formula  functional  stabilization energy due to electron self-trapping [eV]  depth of the small electron polaron state localised on zirconium [eV]
zircon-type ZrSiO4  r2SCAN  0.57  1.35